DFT results

| crystal | space group | functional | hyperbolic window width [eV] | mean imaginary part of the interband dielectric function from 800 to 2500 nm |
|---|---|---|---|---|
| PdRhTi2 | P4/mmm | DFT (r2SCAN) | 0.00 | 50 |
| GaBa2SbN | P2_1/m | r2SCAN+rVV10 | 0.33 | 5.2 |